First-principles data

[DFT (r2SCAN)] Mn₃NiPd₁₂ (P4/mmm): E_above_hull = 20 meV/atom, cohesion energy = 4.23 eV per atom, N(E_F) = 0.87 per eV per atom, bare electronic specific heat coefficient γ = 33.0 mJ/(mol K²), ρ = 10.63 g/cm3
[DFT (r2SCAN)] Ag₃Zn₁₃ (Amm2): E_above_hull = 48 meV/atom, cohesion energy = 1.72 eV per atom, N(E_F) = 0.30 per eV per atom, bare electronic specific heat coefficient γ = 11.4 mJ/(mol K²), ρ = 8.26 g/cm3
[DFT (r2SCAN)] Ti2NiIr2CuAl2 (P-4m2): E_above_hull = 0.0 meV/atom, cohesion energy = 5.72 eV per atom, N(E_F) = 0.40 per eV per atom, bare electronic specific heat coefficient γ = 7.60 mJ/(mol K²), ρ = 9.92 g/cm3, formation energy with SOC = -0.790 eV per atom
[DFT (r2SCAN)] Ba₃Ge₄Pd₄ (Immm): E_above_hull = 51 meV/atom, cohesion energy = 4.18 eV per atom, N(E_F) = 0.51 per eV per atom, bare electronic specific heat coefficient γ = 13.2 mJ/(mol K²), ρ = 7.11 g/cm3
[DFT (r2SCAN)] Pd₅RuY₆ (Cmmm): E_above_hull = 32 meV/atom, cohesion energy = 5.10 eV per atom, N(E_F) = 0.54 per eV per atom, bare electronic specific heat coefficient γ = 15.4 mJ/(mol K²), ρ = 7.66 g/cm3
[DFT (r2SCAN)] Sc2ON (R-3m): E_above_hull = 0.0 meV/atom, cohesion energy = 6.69 eV per atom, N(E_F) = 0.27 per eV per atom, bare electronic specific heat coefficient γ = 2.56 mJ/(mol K²), ρ = 4.46 g/cm3
[DFT (r2SCAN)] Os₄Sc₁₁ (Fm3̄m): E_above_hull = 0.0 meV/atom, cohesion energy = 5.51 eV per atom, N(E_F) = 0.47 per eV per atom, bare electronic specific heat coefficient γ = 16.8 mJ/(mol K²), ρ = 7.04 g/cm3, formation energy with SOC = -0.387 eV per atom
[r²SCAN+rVV10] AsCrSe₄ (C2/m): E_above_hull = 56 meV/atom, cohesion energy = 3.29 eV per atom, N(E_F) = 0.48 per eV per atom, bare electronic specific heat coefficient γ = 6.84 mJ/(mol K²), ρ = 5.60 g/cm3
[DFT (r2SCAN)] Ag₂Co₂Y₅ (P1̄): E_above_hull = 62 meV/atom, cohesion energy = 4.11 eV per atom, N(E_F) = 0.82 per eV per atom, bare electronic specific heat coefficient γ = 17.37 mJ/(mol K²), ρ = 6.10 g/cm3
[DFT (r2SCAN)] AlAu₅Ba₂ (I4mm): E_above_hull = 87 meV/atom, cohesion energy = 3.76 eV per atom, N(E_F) = 0.37 per eV per atom, bare electronic specific heat coefficient γ = 7.04 mJ/(mol K²), ρ = 9.93 g/cm3, formation energy with SOC = -0.648 eV per atom
[DFT (r2SCAN)] Fe₂GeY₆ (Immm): E_above_hull = 117 meV/atom, cohesion energy = 4.38 eV per atom, N(E_F) = 0.52 per eV per atom, bare electronic specific heat coefficient γ = 11.07 mJ/(mol K²), ρ = 5.22 g/cm3
[DFT (r2SCAN)] As₂EuRu₂ (I4/mmm): E_above_hull = 0.0 meV/atom, cohesion energy = 4.89 eV per atom, N(E_F) = 0.45 per eV per atom, bare electronic specific heat coefficient γ = 5.30 mJ/(mol K²), ρ = 8.90 g/cm3